## C₅H₅ClIP (P2₁/m, No. 11)
r²SCAN+D3(BJ)-ATM results
unit-cell volume (Z = 2): 423.8 Å³

## Mg2Zn3O5 (R3m)
MACE-MPA-0 (machine-learned potential) results
unit-cell volume (hexagonal axes): 370.0 Å³
number of formula units Z: 3

## Ba8Sr7Rh(O2)16 (P1)
DFT-r2SCAN results
unit-cell volume: 751.2 Å³
number of formula units Z: 1

## In₃ScTi₃ (P6₃/m, No. 176)
DFT-r2SCAN results
unit-cell volume (14 atoms): 279.0 Å³
volume per atom: 19.93 Å³

## AlGaO₃ (R32, No. 155)
DFT-r2SCAN results
unit-cell volume (hexagonal axes, 30 atoms): 272.0 Å³

## BaC₃F (P3̄m1, No. 164)
DFT-r2SCAN results
unit-cell volume (10 atoms): 143.7 Å³

## CaO₂Zn (Pnma, No. 62)
DFT-r2SCAN results
unit-cell volume: 190.2 Å³
number of atoms in the cell: 16

## CaSc3Ru2 (P4/mmm)
DFT-r2SCAN results
unit-cell volume (Z = 1): 127.4 Å³
volume per atom: 21.23 Å³

## AlB2-type B₂Ta
DFT-PBEsol results
unit-cell volume: 27.15 Å³
number of formula units Z: 1

## CuSe2 (P63/mmc)
MACE-MPA-0 (machine-learned potential) results
unit-cell volume (6 atoms): 128.1 Å³

## GeS₇Sb₄ (P3̄m1, No. 164)
HSE06+D3 results
unit-cell volume (Z = 1): 267.8 Å³

## Cr2B (I4/mcm)
PET-OMat-S (machine-learned potential) results
unit-cell volume: 113.0 Å³
number of atoms in the cell: 12

## TaRuSb (F-43m)
DFT (LDA) results
unit-cell volume (12 atoms): 223.9 Å³
volume per atom: 18.66 Å³

## Cl₈Li₂PbPu (P1̄, No. 2)
r²SCAN+U results
unit-cell volume: 342.8 Å³
number of formula units Z: 1

## Ag₂BaPbSe₄ (I222, No. 23)
DFT-r2SCAN results
unit-cell volume: 467.4 Å³
number of formula units Z: 2
volume per atom: 29.21 Å³

## MgTiZr₂ (P4/mmm, No. 123)
DFT-r2SCAN results
unit-cell volume (Z = 1): 86.60 Å³
volume per atom: 21.65 Å³

## C₁₀H₁₃O₁₁Pr (P1̄, No. 2)
r²SCAN+rVV10 results
unit-cell volume (70 atoms): 656.6 Å³
volume per atom: 9.380 Å³

## Al₃Ga₄InO₁₂ (P3̄m1, No. 164)
DFT-PBE results
unit-cell volume: 211.7 Å³
number of formula units Z: 1

## C8H6S2 (P21/c)
PET-OMat-S+D3(BJ) (machine-learned potential) results
unit-cell volume (32 atoms): 372.2 Å³
volume per atom: 11.63 Å³

## Bi₃PPd₈ (Cm, No. 8)
DFT-PBEsol results
unit-cell volume (24 atoms): 420.8 Å³
volume per atom: 17.53 Å³

## Ge₂O₆Sn (C222, No. 21)
DFT-PBEsol results
unit-cell volume: 329.5 Å³
number of formula units Z: 2

## Fe₄MnNb (P6̄m2, No. 187)
DFT-PBE results
unit-cell volume (12 atoms): 152.5 Å³
volume per atom: 12.71 Å³

## Ge₆LaMn₆ (Cmmm, No. 65)
DFT-r2SCAN results
unit-cell volume: 431.9 Å³
number of formula units Z: 2

## anatase O₂Ti (I4₁/amd, No. 141)
r²SCANh results
unit-cell volume (12 atoms): 135.6 Å³

## Pd₂PtSe₆ (C2/m, No. 12)
r²SCAN+rVV10 results
unit-cell volume (18 atoms): 401.8 Å³
volume per atom: 22.32 Å³

## OZn
DFT-r2SCAN results
unit-cell volume (4 atoms): 47.48 Å³

## C₂InKO₆ (R3̄, No. 148)
PET-MAD-S 1.6 (machine-learned potential) results
unit-cell volume (hexagonal axes): 394.5 Å³
number of atoms in the cell: 30
volume per atom: 13.15 Å³

## O₄WZn (P2/c, No. 13)
HSEsol results
unit-cell volume (12 atoms): 128.6 Å³
volume per atom: 10.72 Å³

## CsC8 (Cmmm)
DFT-r2SCAN results
unit-cell volume: 254.5 Å³
number of formula units Z: 2
volume per atom: 14.14 Å³

## CoN₅Ti₂W (P1, No. 1)
DFT-r2SCAN results
unit-cell volume: 95.49 Å³
number of formula units Z: 1

## La2PtNi (Pmc21)
PET-OMat-S (machine-learned potential) results
unit-cell volume: 194.2 Å³
number of atoms in the cell: 8

## CoRh5Al4 (P4/mmm)
DFT-r2SCAN results
unit-cell volume: 131.3 Å³
number of formula units Z: 1